{"compound": "cubic dysprosia", "system": "ruthenium interstitial defect (Ru_i)", "method": "r²SCAN with HSE06 band edges", "remark": "further charges may be stable", "zero phonon line (hole capture at charge +1) [eV]": 3.56, "relaxation energy (hole capture at charge +1) [eV]": 1.39, "mean phonon energy (hole capture at charge +1) [meV]": 49, "lower bound on the Huang Rhys factor (hole capture at charge +1)": 28.2, "classical barrier to nonradiative capture (hole capture at charge +1) [eV]": 0.85, "emission peak if radiative (hole capture at charge +1) [eV]": 2.17}
{"compound": "CdGaAsS", "space_group": "R3m, no. 160", "system": "substitutional fluorine on the sulfur site (F_S)", "method": "r²SCAN with HSE06 band edges", "zero phonon line (hole capture at charge -1) [eV]": 1.11, "relaxation energy (hole capture at charge -1) [eV]": 0.45, "mean phonon energy (hole capture at charge -1) [meV]": 18, "lower bound on the Huang Rhys factor (hole capture at charge -1)": 25.5, "classical barrier to nonradiative capture (hole capture at charge -1) [eV]": 0.24, "emission peak if radiative (hole capture at charge -1) [eV]": 0.65}
{"compound": "ordered In1.5Al0.5O3", "space_group": "R-3, no. 148", "system": "substitutional nitrogen on the oxygen site (N_O), Wyck. 18f, x/a = 0.02, y/b = 0.2, z/c = 0.4", "method": "r²SCAN with HSE06 band edges", "zero phonon line (hole capture at charge -1) [eV]": 2.10, "relaxation energy (hole capture at charge -1) [eV]": 0.80, "mean phonon energy (hole capture at charge -1) [meV]": 52, "lower bound on the Huang Rhys factor (hole capture at charge -1)": 15.4, "classical barrier to nonradiative capture (hole capture at charge -1) [eV]": 0.53, "emission peak if radiative (hole capture at charge -1) [eV]": 1.30}
{"compound": "ordered Hf0.5Zr0.5O2", "space_group": "P2_1, no. 4", "system": "substitutional yttrium on the hafnium site (Y_Hf)", "method": "r²SCAN with HSE06 band edges", "zero phonon line (electron capture at charge 0) [eV]": 4.88, "mean phonon energy (electron capture at charge 0) [meV]": 52, "lower bound on the Huang Rhys factor (electron capture at charge 0)": 21.5, "classical barrier to nonradiative capture (electron capture at charge 0) [eV]": 3.15, "emission peak if radiative (electron capture at charge 0) [eV]": 3.76}
{"compound": "2H-tin disulfide", "system": "substitutional antimony on the tin site (Sb_Sn)", "method": "r²SCAN+rVV10 with HSE06 band edges", "zero phonon line (hole capture at charge 0) [eV]": 1.53, "relaxation energy (hole capture at charge 0) [eV]": 0.39, "mean phonon energy (hole capture at charge 0) [meV]": 32, "lower bound on the Huang Rhys factor (hole capture at charge 0)": 12.1, "classical barrier to nonradiative capture (hole capture at charge 0) [eV]": 0.82, "emission peak if radiative (hole capture at charge 0) [eV]": 1.13}
{"compound": "Mg2SnSiAs4", "space_group": "I-4, no. 82", "system": "missing magnesium atom (v_Mg), 2c site (0, 0.5, 0.25)", "method": "r²SCAN+rVV10 with HSE06 band edges", "remark": "further charges may be stable", "zero phonon line (electron capture at charge +2) [eV]": 1.27, "relaxation energy (electron capture at charge +2) [eV]": 0.34, "mean phonon energy (electron capture at charge +2) [meV]": 16, "lower bound on the Huang Rhys factor (electron capture at charge +2)": 21.3, "classical barrier to nonradiative capture (electron capture at charge +2) [eV]": 0.63, "emission peak if radiative (electron capture at charge +2) [eV]": 0.93}
{"compound": "spinel zinc indate", "system": "oxygen self-interstitial (O_i)", "method": "r²SCAN with HSE06 band edges", "zero phonon line (electron capture at charge +1) [eV]": 1.55, "relaxation energy (electron capture at charge +1) [eV]": 1.17, "mean phonon energy (electron capture at charge +1) [meV]": 83, "lower bound on the Huang Rhys factor (electron capture at charge +1)": 14.0, "classical barrier to nonradiative capture (electron capture at charge +1) [eV]": 0.03}
{"compound": "cubic SrTiO3", "space_group": "Pm-3m", "system": "Fe on Sr's site", "method": "r²SCAN with HSE06 band edges", "remark": "The perfect crystal gains by a distortion that a defect or a carrier set off in another calculation, so it is probably unstable at 0 K, and these numbers are for the undistorted form", "zero phonon line (electron capture at charge +2) [eV]": 2.12, "relaxation energy (electron capture at charge +2) [eV]": 1.11, "mean phonon energy (electron capture at charge +2) [meV]": 71, "lower bound on the Huang Rhys factor (electron capture at charge +2)": 15.7, "classical barrier to nonradiative capture (electron capture at charge +2) [eV]": 0.23, "emission peak if radiative (electron capture at charge +2) [eV]": 1.01}
{"compound": "perovskite YGaO3", "system": "missing yttrium atom (v_Y)", "method": "r²SCAN with HSE06 band edges", "zero phonon line (electron capture at charge -2) [eV]": 3.72, "relaxation energy (electron capture at charge -2) [eV]": 1.16, "mean phonon energy (electron capture at charge -2) [meV]": 53, "lower bound on the Huang Rhys factor (electron capture at charge -2)": 22.0, "classical barrier to nonradiative capture (electron capture at charge -2) [eV]": 1.41, "emission peak if radiative (electron capture at charge -2) [eV]": 2.56}
{"compound": "Er2HfS5", "space_group": "Pnma, no. 62", "system": "substitutional niobium on the hafnium site (Nb_Hf)", "method": "r²SCAN with HSE06 band edges", "zero phonon line (hole capture at charge 0) [eV]": 1.29, "relaxation energy (hole capture at charge 0) [eV]": 0.25, "mean phonon energy (hole capture at charge 0) [meV]": 30, "lower bound on the Huang Rhys factor (hole capture at charge 0)": 8.3, "classical barrier to nonradiative capture (hole capture at charge 0) [eV]": 1.08, "emission peak if radiative (hole capture at charge 0) [eV]": 1.04}
{"compound": "copper vanadium selenide", "space_group": "P-43m, no. 215", "system": "vanadium self-interstitial", "method": "r²SCAN with HSE06 band edges", "remark": "further charges may be stable", "zero phonon line (electron capture at charge +2) [eV]": 1.21, "relaxation energy (electron capture at charge +2) [eV]": 0.15, "mean phonon energy (electron capture at charge +2) [meV]": 24, "lower bound on the Huang Rhys factor (electron capture at charge +2)": 6.3, "classical barrier to nonradiative capture (electron capture at charge +2) [eV]": 1.87, "emission peak if radiative (electron capture at charge +2) [eV]": 1.06}
{"compound": "Mg4TiN4", "space_group": "P-1, no. 2", "system": "substitutional carbon on the nitrogen site (C_N), on the 2i (0.49, 0.81, 0.89) site", "method": "r²SCAN with HSE06 band edges", "zero phonon line (electron capture at charge 0) [eV]": 1.42, "relaxation energy (electron capture at charge 0) [eV]": 0.53, "mean phonon energy (electron capture at charge 0) [meV]": 70, "lower bound on the Huang Rhys factor (electron capture at charge 0)": 7.7}
{"compound": "barium trimolybdate", "space_group": "P2_1/c, no. 14", "system": "substitutional manganese on the molybdenum site (Mn_Mo), at (0.35, 0.63, 0.41) on a 4e lattice site", "method": "r²SCAN with HSE06 band edges", "remark": "further charges may be stable", "zero phonon line (electron capture at charge +1) [eV]": 1.98, "relaxation energy (electron capture at charge +1) [eV]": 0.87, "mean phonon energy (electron capture at charge +1) [meV]": 75, "lower bound on the Huang Rhys factor (electron capture at charge +1)": 11.6, "emission peak if radiative (electron capture at charge +1) [eV]": 1.11}
{"compound": "zinc-blende indium phosphide", "system": "substitutional tantalum on the indium site (Ta_In)", "method": "DD-RSH-CAM", "zero phonon line (electron capture at charge +2) [eV]": 0.87, "relaxation energy (electron capture at charge +2) [eV]": 0.14, "mean phonon energy (electron capture at charge +2) [meV]": 37, "lower bound on the Huang Rhys factor (electron capture at charge +2)": 3.8, "classical barrier to nonradiative capture (electron capture at charge +2) [eV]": 0.95, "emission peak if radiative (electron capture at charge +2) [eV]": 0.73}
{"compound": "CdZnS2", "space_group": "P-4m2", "system": "interstitial S", "method": "r²SCAN with HSE06 band edges", "zero phonon line (electron capture at charge +1) [eV]": 2.02, "relaxation energy (electron capture at charge +1) [eV]": 0.40, "mean phonon energy (electron capture at charge +1) [meV]": 39, "lower bound on the Huang Rhys factor (electron capture at charge +1)": 10.1, "classical barrier to nonradiative capture (electron capture at charge +1) [eV]": 1.68, "emission peak if radiative (electron capture at charge +1) [eV]": 1.63}
{"compound": "zinc-blende ZnTe", "system": "iron interstitial defect (Fe_i)", "method": "r²SCAN+rVV10 with HSE06 band edges", "zero phonon line (hole capture at charge 0) [eV]": 1.70, "relaxation energy (hole capture at charge 0) [eV]": 0.21, "mean phonon energy (hole capture at charge 0) [meV]": 19, "lower bound on the Huang Rhys factor (hole capture at charge 0)": 11.0, "classical barrier to nonradiative capture (hole capture at charge 0) [eV]": 2.64, "emission peak if radiative (hole capture at charge 0) [eV]": 1.49}
{"compound": "Bi3InMo2O12", "space_group": "C2/c, no. 15", "system": "missing molybdenum atom (v_Mo)", "method": "r²SCAN with HSE06 band edges", "remark": "further charges may be stable", "zero phonon line (electron capture at charge +1) [eV]": 2.09, "classical barrier to nonradiative capture (electron capture at charge +1) [eV]": 0.01}
{"compound": "polar orthorhombic hafnia", "space_group": "Pca2_1, no. 29", "system": "substitutional arsenic on the oxygen site (As_O), 4a site at (0.13, 0.43, 0.36)", "method": "HSE06", "remark": "further charges may be stable", "zero phonon line (hole capture at charge -1) [eV]": 3.42}
{"compound": "Bi4(P2Se6)3", "space_group": "P-1, no. 2", "system": "substitutional nitrogen on the selenium site (N_Se), on the 2i (0.3, 0.19, 0.24) site", "method": "r²SCAN+rVV10 with HSE06 band edges", "remark": "further charges may be stable", "zero phonon line (electron capture at charge 0) [eV]": 1.72, "relaxation energy (electron capture at charge 0) [eV]": 0.61, "mean phonon energy (electron capture at charge 0) [meV]": 23, "lower bound on the Huang Rhys factor (electron capture at charge 0)": 26.2, "classical barrier to nonradiative capture (electron capture at charge 0) [eV]": 0.50, "emission peak if radiative (electron capture at charge 0) [eV]": 1.11}
{"compound": "příbramite (copper antimony diselenide)", "system": "substitutional tellurium on the antimony site (Te_Sb)", "method": "r²SCAN+rVV10 with HSE06 band edges", "zero phonon line (hole capture at charge 0) [eV]": 0.65, "relaxation energy (hole capture at charge 0) [eV]": 0.33, "mean phonon energy (hole capture at charge 0) [meV]": 12, "lower bound on the Huang Rhys factor (hole capture at charge 0)": 26.9, "classical barrier to nonradiative capture (hole capture at charge 0) [eV]": 0.08, "emission peak if radiative (hole capture at charge 0) [eV]": 0.33}
{"compound": "akimotoite (MgSiO3)", "space_group": "R-3", "system": "Mg vacancy", "method": "r²SCAN with HSE06 band edges", "zero phonon line (electron capture at charge -1) [eV]": 5.58, "relaxation energy (electron capture at charge -1) [eV]": 1.55, "mean phonon energy (electron capture at charge -1) [meV]": 84, "lower bound on the Huang Rhys factor (electron capture at charge -1)": 18.4, "classical barrier to nonradiative capture (electron capture at charge -1) [eV]": 2.61, "emission peak if radiative (electron capture at charge -1) [eV]": 4.03}
{"compound": "ordered CdTe0.875Se0.125", "space_group": "F-43m, no. 216", "system": "selenium-on-cadmium antisite defect (Se_Cd), at (0.13, 0.13, 0.13) on a 16e lattice site", "method": "HSE06", "remark": "further charges may be stable", "zero phonon line (electron capture at charge +1) [eV]": 1.12, "relaxation energy (electron capture at charge +1) [eV]": 0.49, "mean phonon energy (electron capture at charge +1) [meV]": 17, "lower bound on the Huang Rhys factor (electron capture at charge +1)": 29.1, "classical barrier to nonradiative capture (electron capture at charge +1) [eV]": 0.20, "emission peak if radiative (electron capture at charge +1) [eV]": 0.63}
{"compound": "indium fluoride", "space_group": "R-3c, no. 167", "system": "copper interstitial defect (Cu_i)", "method": "r²SCAN with HSE06 band edges", "remark": "further charges may be stable", "zero phonon line (hole capture at charge +1) [eV]": 3.69, "relaxation energy (hole capture at charge +1) [eV]": 1.91, "mean phonon energy (hole capture at charge +1) [meV]": 35, "lower bound on the Huang Rhys factor (hole capture at charge +1)": 54.8, "classical barrier to nonradiative capture (hole capture at charge +1) [eV]": 0.41, "emission peak if radiative (hole capture at charge +1) [eV]": 1.77}
{"compound": "platinum triiodide", "space_group": "C2/c, no. 15", "system": "substitutional selenium on the iodine site (Se_I), Wyck. 8f, x/a = 0.14, y/b = 0.1, z/c = 0.12", "method": "r²SCAN+rVV10 with HSE06 band edges", "zero phonon line (hole capture at charge -1) [eV]": 0.72, "relaxation energy (hole capture at charge -1) [eV]": 0.10, "emission peak if radiative (hole capture at charge -1) [eV]": 0.62, "emission width at 300 K (hole capture at charge -1) [eV]": 0.17}